r2SCAN meta-GGA gives Pd₉LaBa₂ in R3̄m an EFG tensor eigenvalue V_zz for Ba of -0.51 ×10²¹ V/m², a η_Q(Ba) of 0.00, a magnitude of e²qQ/h at the Ba site of 2.93 MHz, a highest-frequency Ba NQR line of 1.47 MHz, an EFG tensor eigenvalue V_zz for La of 14.6 ×10²¹ V/m² and a η_Q(La) of 0.00.
r2SCAN meta-GGA predicts that Rh₂ScP₂ in I4/mmm has an EFG tensor eigenvalue V_zz for Sc of -0.74 ×10²¹ V/m², a η_Q(Sc) of 0.00, a magnitude of e²qQ/h at the Sc site of 3.92 MHz, a highest-frequency Sc NQR line of 0.840 MHz, an EFG tensor eigenvalue V_zz for Rh of -0.22 ×10²¹ V/m² and a η_Q(Rh) of 0.00.
r2SCAN meta-GGA predicts that GaZnCoMn in I4̄2m has an EFG tensor eigenvalue V_zz for Zn of -0.64 ×10²¹ V/m², a η_Q(Zn) of 0.52, a magnitude of e²qQ/h at the Zn site of 1.88 MHz, a highest-frequency Zn NQR line of 0.538 MHz, an EFG tensor eigenvalue V_zz for Ga of 0.80 ×10²¹ V/m² and a η_Q(Ga) of 0.59.
r2SCAN meta-GGA gives Sn₆MgSr₂ in P3̄m1 an EFG tensor eigenvalue V_zz for Sr of -1.00 ×10²¹ V/m², a η_Q(Sr) of 0.00, a magnitude of e²qQ/h at the Sr site of 7.38 MHz, a highest-frequency Sr NQR line of 1.23 MHz, an EFG tensor eigenvalue V_zz for Mg of -0.80 ×10²¹ V/m² and a η_Q(Mg) of 0.00.
r2SCAN meta-GGA predicts that Cu₂PdZr in Pmmn has an EFG tensor eigenvalue V_zz for Zr of -3.90 ×10²¹ V/m², a η_Q(Zr) of 0.17, a magnitude of e²qQ/h at the Zr site of 16.6 MHz, a highest-frequency Zr NQR line of 4.95 MHz, an EFG tensor eigenvalue V_zz for Pd of 11.8 ×10²¹ V/m² and a η_Q(Pd) of 0.54.
r2SCAN meta-GGA gives MnZr₅ in C2/m an EFG tensor eigenvalue V_zz for Mn of 1.73 ×10²¹ V/m², a η_Q(Mn) of 0.08, a magnitude of e²qQ/h at the Mn site of 13.8 MHz and a highest-frequency Mn NQR line of 4.14 MHz.
r²SCAN+rVV10 predicts that Bi₂AlY₅ in Pbam has an EFG tensor eigenvalue V_zz for Al of 3.47 ×10²¹ V/m², a η_Q(Al) of 0.53, a magnitude of e²qQ/h at the Al site of 12.3 MHz, a highest-frequency Al NQR line of 3.51 MHz, an EFG tensor eigenvalue V_zz for Bi of 6.49 ×10²¹ V/m² and a η_Q(Bi) of 0.27.
r2SCAN meta-GGA gives ordered Hf₀.₇₅Zr₀.₂₅O₂ in P1̄ an EFG tensor eigenvalue V_zz for Zr of 5.57 ×10²¹ V/m², a η_Q(Zr) of 0.04, a magnitude of e²qQ/h at the Zr site of 23.7 MHz and a highest-frequency Zr NQR line of 7.11 MHz.